First-principles data

Ge3Si in P-4m2 | GFN1-xTB (tight binding) | unit cell volume 94.89 Å³ | number of formula units Z 1 | volume per atom 23.72 Å³
PdNi3Si4 in Pm | PET-OMat-S (machine-learned potential) | unit cell volume (Z = 1) 102.9 Å³ | volume per atom 12.87 Å³
MgZrRuRh in P4mm | TM | unit cell volume 64.21 Å³ | number of formula units Z 1
Na2PtI6 in R-3 | r2SCAN+D3(BJ) | unit cell volume (hexagonal axes, 27 atoms) 942.4 Å³